Compound  Symmetry  Theory  Permittivity at 633 nm (ε1)  Permittivity at 633 nm (ε2)
Ag3SeTe2  Immm  r2SCAN  -8.8  1.3